crystal	symmetry	case	method	remark	result	experiment
YCo₄Ga₈ intermetallic	I4/mmm, No. 139	-	r²SCAN	-	electrons per atom (filled shells, Ga 4p) 2.2; band centre from the Fermi level (filled shells, Ga 4p) -4.31 eV	-
Cd₂ZnWO₆ (cadmium zinc tungsten oxide)	P2₁/c, No. 14	applied [001]–[010] shear of +3%	PBEsol	doubtful	electron effective mass 0.69 electron masses	-
CoPdTe4	C2/m	-	r²SCAN+rVV10	-	reflectance (450 nm) 58 %; reflectance (550 nm) 61 %; reflectance (633 nm) 62 %; reflectance (650 nm) 61 %	-
Y₃LiSi₂O₈F₂	C2/c, No. 15	-	r²SCAN	-	bulk over shear modulus 1.72; longitudinal sound speed 6.90 km/s; transverse sound speed 3.95 km/s; mean sound speed 4.39 km/s; Debye temperature 574 K; minimum lattice thermal conductivity 1.6 W/(m K)	-
Gd₁₀C₄Cl₁₇	P1̄, No. 2	-	r²SCAN+rVV10	-	gap slope with pressure -27.0 meV/GPa; calculated gap slope with log volume 0.76 eV; calculated least direct gap slope with log volume 0.80 eV; log moment slope with log volume 0.02; hydrostatic bulk modulus 28.1 GPa	-
SnCa₈GeP₂	I4/mmm, No. 139	under an applied pressure of 1 GPa	LDA	-	lowest optical phonon at the zone centre (negative if imaginary) 83.95 cm⁻¹	-
SrCaMgSe₃ (strontium calcium magnesium selenide)	C2/c, No. 15	-	CAM-B3LYP	-	lowest optical phonon at the zone centre (negative if imaginary) -105.5 cm⁻¹	-
PbSc₃Te₆ (lead scandium telluride)	C2/m, No. 12	-	r²SCAN	-	magnetic moment 0.00 μB per atom	-
FeNi₂Zn intermetallic	Cmmm, No. 65	-	r²SCAN	-	electrons per atom (filled shells, Fe 3d) 6.6; band centre from the Fermi level (filled shells, Fe 3d) -3.47 eV; electrons per atom (filled shells, Ni 3d) 8.9; band centre from the Fermi level (filled shells, Ni 3d) -2.28 eV; electrons per atom (filled shells, Zn 3d) 10; band centre from the Fermi level (filled shells, Zn 3d) -7.50 eV	-
CaTiPt2Sn	I-4m2	on the lattice of CaTiPt2Al	HSE06	without LO-TO splitting	highest zone-center phonon 272 cm⁻¹	-
Mg4Ti3VN8	R-3m	double counting: fixed, bands: pbesol, kelvin: 600	PBEsol+DMFT at 600 K with a fixed double counting	-	magnetic ions' share of the states at the poorer edge of the gap by DMFT, taken as 0 if there is no gap or a wide band sets it 0.00 %	-
WO₃ (tungstic oxide)	P6₃cm, No. 185	substitutional N impurity at the O site (next to 1 W), substitution level 1/18	HSE12	-	calculated widest gap near the Fermi level 1.879 eV; calculated gap between filled and empty levels 1.879 eV; net spin moment of the cell 1 μB; largest spin moment on one atom 0.575 μB	undoped WO3 (P21/c): band gap = 2.8 eV (approximate)